the Bethe-Salpeter equation (on r²SCAN's bands, from G0W0's gap) run on (BF3)(SOClF)(CF4)2 (space group P1), gap: G0W0 finished: calculated excitation energy of the lowest bright exciton (using the G0W0 quasiparticle gap) = 5.21 eV